Task: estimate the r2SCAN+rVV10 result for K4CePu3S8 (R-3m).
Answer: net magnetic moment 1.00 μB/atom